Calculated properties

LuTlAsCl in #160
functional: SevenNet-0+D3(BJ) (machine-learned potential)
cell volume V (hexagonal axes, 12 atoms): 328.9 Å³

Ca₂Zn₂GeSn in #187
functional: r2SCAN meta-GGA
cell volume V: 140.4 Å³
number of formula units Z: 1